DFT results

DFT (r2SCAN) gives Sc3TeSe (#11) an average volume of scandium atoms by Bader partitioning of 15.3 Å3, an average volume of tellurium atoms by Bader partitioning of 37.5 Å3 and an average volume of selenium atoms by Bader partitioning of 29.5 Å3.

DFT (r2SCAN) predicts that Pr3WO6Cl3 (P63/m) has an average volume of praseodymium atoms by Bader partitioning of 16.7 Å3, an average volume of tungsten atoms by Bader partitioning of 9.0 Å3, an average volume of oxygen atoms by Bader partitioning of 12.1 Å3 and an average volume of chlorine atoms by Bader partitioning of 24.5 Å3.

r2SCAN+U gives ferrous pyrophosphate (#14) an average volume of iron atoms by Bader partitioning of 10.3 Å3, an average volume of phosphorus atoms by Bader partitioning of 2.7 Å3 and an average volume of oxygen atoms by Bader partitioning of 13.7 Å3.

r2SCAN+rVV10 predicts that CrTeI (#59) has an average volume of chromium atoms by Bader partitioning of 12.1 Å3, an average volume of tellurium atoms by Bader partitioning of 34.6 Å3 and an average volume of iodine atoms by Bader partitioning of 43.6 Å3.

DFT (r2SCAN) predicts that Co2Y7S2 (#44) has an average volume of yttrium atoms by Bader partitioning of 20.1 Å3, an average volume of cobalt atoms by Bader partitioning of 33.0 Å3 and an average volume of sulfur atoms by Bader partitioning of 28.3 Å3.

r2SCAN+rVV10 predicts that UIn2RbBr8 (#10) has an average volume of rubidium atoms by Bader partitioning of 28.3 Å3, an average volume of indium atoms by Bader partitioning of 26.1 Å3, an average volume of uranium atoms by Bader partitioning of 20.5 Å3 and an average volume of bromine atoms by Bader partitioning of 41.1 Å3.

r2SCAN+U predicts that TiPu3Rb2O12 (#148) has an average volume of rubidium atoms by Bader partitioning of 30.4 Å3, an average volume of plutonium atoms by Bader partitioning of 14.2 Å3, an average volume of titanium atoms by Bader partitioning of 6.8 Å3 and an average volume of oxygen atoms by Bader partitioning of 16.2 Å3.

r2SCAN+U predicts that RuCoSrO5 (#15) has an average volume of strontium atoms by Bader partitioning of 16.3 Å3, an average volume of cobalt atoms by Bader partitioning of 9.8 Å3, an average volume of ruthenium atoms by Bader partitioning of 9.7 Å3 and an average volume of oxygen atoms by Bader partitioning of 13.4 Å3.